Computed values

Ge3Si (P63mc)
functional: PET-OMat-S (machine-learned potential)
conventional cell volume: 182.9 Å³
number of formula units Z: 2

Co₂ZnIn₅ (Pnnm)
functional: r²SCAN
cell volume V: 314.2 Å³
number of formula units Z: 2

Na₅LiS₆ (Amm2)
functional: WC
unit cell volume (Z = 2): 515.8 Å³

Zr₃MoRu₂Si₃ (Amm2)
functional: GGA-PBEsol
volume of the conventional unit cell (18 atoms): 284.4 Å³

lead metastannate (PbSnO₃) (C2/m)
functional: r2SCAN+rVV10
volume of the conventional unit cell: 304.1 Å³
number of atoms in the cell: 20

betaII-lithium orthovanadate
functional: r2SCAN+rVV10
volume of the conventional unit cell: 165.3 Å³
number of atoms in the cell: 16
volume per atom: 10.33 Å³

Cu₂₉Se₁₆ (Pm)
functional: r²SCAN
volume of the conventional unit cell: 766.4 Å³
number of atoms in the cell: 45

GeSbTe3 (P21/m)
functional: rVV10
unit cell volume (10 atoms): 319.3 Å³
volume per atom: 31.93 Å³

TiSi₂O₆ (C222)
functional: GGA-PBE
volume of the unit cell (Z = 2): 290.6 Å³

FeCo₄Pt₆Rh (Pmm2)
functional: SevenNet-l3i5 (machine-learned potential)
unit cell volume: 164.4 Å³
number of formula units Z: 1

TeSe2 (C2/m)
functional: r2SCAN+rVV10
unit cell volume (Z = 2): 168.0 Å³
volume per atom: 28.00 Å³

CaAgP (P6₃/mmc)
functional: r²SCAN
volume of the unit cell: 125.0 Å³
number of atoms in the cell: 6
volume per atom: 20.83 Å³

rubidium hexafluorostannate (Rb₂SnF₆) (P3̄m1)
functional: PET-MAD-S 1.6 (machine-learned potential)
unit-cell volume (Z = 1): 150.8 Å³

Cs₂SnCl₂I₂ (I4/mmm)
functional: r²SCAN
unit cell volume: 602.1 Å³
number of atoms in the cell: 14

YCu₄Zn₂ (I4/mmm)
functional: HSE
volume of the conventional unit cell (14 atoms): 210.3 Å³
volume per atom: 15.02 Å³

Rb₂NaTlF₆ (Fm3̄m)
functional: r2SCAN0
cell volume V (Z = 4): 668.8 Å³

BaAu2O4 (I41/a)
functional: r2SCAN+U
conventional cell volume: 430.4 Å³
number of atoms in the cell: 28

ζ′-Au₅Sn
functional: r²SCAN
volume of the unit cell (hexagonal axes): 331.0 Å³
number of formula units Z: 3

β-copper aluminum oxide
functional: r²SCAN
cell volume (Z = 4): 175.7 Å³

CdPbS₂ (P4̄m2)
functional: rev-vdW-DF2
unit cell volume (Z = 1): 124.4 Å³
volume per atom: 31.11 Å³

dicesium potassium hexacyanoferrate(III) (Cs₂KFe(CN)₆) (P2₁/c)
functional: r²SCAN
unit cell volume: 695.7 Å³
number of atoms in the cell: 32

Sr₂Ir₃Au (R3̄m)
functional: vdW-DF-cx
unit cell volume (hexagonal axes): 351.0 Å³
number of atoms in the cell: 18

LiCo3B2 (P6/mmm)
functional: GGA-PBE
unit-cell volume (Z = 1): 60.30 Å³
volume per atom: 10.05 Å³

Rb3Ag2O4 (Cmcm)
functional: r²SCAN
cell volume (36 atoms): 740.2 Å³

VNiGa (I4mm)
functional: r²SCAN
unit cell volume (Z = 2): 74.37 Å³

SrCuInSe₃ (P2₁/m)
functional: r2SCAN+D3(BJ)-ATM
cell volume V (Z = 2): 290.8 Å³

Heusler TiCu₂In
functional: LDA
unit cell volume (Z = 4): 226.9 Å³

Sr3Pt3Ga2 (Pnma)
functional: r²SCAN
unit cell volume (Z = 4): 766.1 Å³

Sr6SiGeO2 (Imm2)
functional: r²SCAN
volume of the conventional unit cell: 513.0 Å³
number of formula units Z: 2

Zn4SeTe3 (P-4m2)
functional: GGA-PBE
unit cell volume (8 atoms): 226.1 Å³
volume per atom: 28.26 Å³

Fe₂AuAs (P4/mmm)
functional: r2SCAN+rVV10
cell volume V (16 atoms): 234.1 Å³
volume per atom: 14.63 Å³

LiSnI₃ (Imm2)
functional: r2SCAN+rVV10
unit cell volume (Z = 2): 356.3 Å³
volume per atom: 35.63 Å³